Formula; Symmetry; Method; Conduction-band effective mass [mₑ]
CaMnSe2O8; I-4m2, tetragonal; r2SCAN+U; 0.50
C11H10Cu2I2N2S; P-1; r2SCAN+rVV10; 2.30
EuSrH2Cl2; P4mm, tetragonal; r²SCAN; 0.62
KClF2; R-3m; HSEsol; 1.07
ScNi2Na3O6; C2/m, monoclinic; r2SCAN+U; 3.60
CuYb2BaO5; Pnma, orthorhombic; r²SCAN; 28.00
LaSbAs2O8; I-4, tetragonal; r²SCAN; 0.67
C13H8BrI2NO; P-1; r2SCAN+rVV10; 8.80
CuNbO3; Pnma; r²SCAN; 0.60
InCuSiTe4; I-4, tetragonal; r2SCAN+rVV10; 0.58
ThSrN2; P6_3/mmc, hexagonal; r²SCAN; 0.54